{"compound": "triclinic TiS₂I₂", "space_group": "P1̄, No. 2", "system": "isolated sheet, 2 layers thick", "method": "HSE06+D3", "cleavage energy Ecl [J/m²]": 0.17}
{"compound": "monoclinic Mo₂SeS₃", "space_group": "Pm, No. 6", "system": "isolated sheet, 3 layers thick", "method": "DFT-LDA", "cleavage energy Ecl [J/m²]": 0.35}